{"formula": "GaSc3O6", "sg": "#148", "case": "point defect Mg_Ga, 3b site (0, 0, 0.5)", "xc": "DD-RSH-CAM", "remark": "further charges may be stable", "ε(1+/0) − E_v [eV]": 1.38, "E_c − ε(1+/0) [eV]": 6.44, "ε(0/1−) − E_v [eV]": 1.57, "E_c − ε(0/1−) [eV]": 6.25}
{"formula": "Al2Ga4PSb5", "sg": "#156", "xc": "TPSSh", "calculated energy gap [eV]": 0.48}
{"formula": "CI2Se4", "sg": "#33", "case": "P = 6 GPa", "xc": "r2SCAN+D3(BJ)", "volume per atom [Å³ per atom]": 24.0}
{"formula": "Zn2VSe2S2", "sg": "C2", "case": "1 + 1 superlattice", "xc": "WC", "net magnetization [μB per atom]": 0.14}
{"formula": "ZnHg2Te3", "sg": "#9", "xc": "HSE06 + SOC", "thermopower S at 300 K (undoped, direction of third-highest electrical conductivity) [μV K⁻¹]": -515, "thermopower S at 600 K (undoped, direction of third-highest electrical conductivity) [μV K⁻¹]": -248, "thermopower S at 900 K (undoped, direction of third-highest electrical conductivity) [μV K⁻¹]": -164}
{"formula": "Y5P4O", "sg": "#79", "xc": "DFT-r2SCAN", "unscreened Drude plasma frequency ħω_p [eV]": 3.15, "smallest principal value of unscreened ħω_p [eV]": 2.90, "lowest plasmon frequency [eV]": 1.15, "width of the transparent region above the plasmon frequency [eV]": 0.47, "solar absorptance α_s (opaque) [%]": 65, "visible light transmittance of a 10 nm film [%]": 47}
{"formula": "Mo4Na3K5O16", "sg": "#1", "case": "point defect Nd_Na, crystallographic site 1a located at 0.72, 0.38, 0.59", "xc": "r2SCAN with HSE06 band edges", "remark": "further charges may be stable", "unpaired electron count excluding 4f shells at charge +2": 0.00, "unpaired electron count excluding 4f shells at charge +1": 1, "unpaired electron count excluding 4f shells at charge 0": 2}
{"formula": "Mg5Ag6Ga", "sg": "Immm", "xc": "DFT-r2SCAN", "DOS at E_F [per eV per atom]": 0.26}
{"formula": "alpha-alumina", "case": "(V_O–H_i) defect complex", "xc": "DFT-HSE06", "metastable ε(3+/2+) − E_v [eV]": 3.70, "metastable E_c − ε(3+/2+) [eV]": 4.40, "metastable ε(0/1−) − E_v [eV]": 6.93, "metastable E_c − ε(0/1−) [eV]": 1.17, "metastable ε(1−/2−) − E_v [eV]": 7.80, "metastable E_c − ε(1−/2−) [eV]": 0.30}
{"formula": "lithium disulfide", "sg": "#194", "case": "biaxially strained by +4.5% in the (0001) plane", "xc": "MS-PBEl", "volume per atom [Å³ per atom]": 18.4}
{"formula": "Pd4ScCa3", "sg": "#123", "xc": "DFT-r2SCAN", "modulus of rigidity (G) [GPa]": 26.5, "Young's modulus of elasticity [GPa]": 70.5, "Poisson ratio (ν)": 0.33, "mass density [g cm⁻³]": 5.96, "bulk modulus B [GPa]": 69.6, "universal anisotropy index A^U": 0.10}
{"formula": "Er2CeNa3S6", "sg": "#12", "xc": "r2SCAN shifted to the HSE06 gap", "remark": "4f levels left out", "direct-transition absorption onset at α = 1 × 10⁴ cm⁻¹ [eV]": 3.11, "calculated optical absorption onset relative to E_g [eV]": 0.15, "direct-transition absorption onset at α = 10 × 10⁴ cm⁻¹ [eV]": 5.55, "α_direct at λ = 589 nm [per μm]": 0.00, "limiting efficiency of a 0.5-micrometre-thick solar cell based on the direct absorption spectrum [%]": 2.7}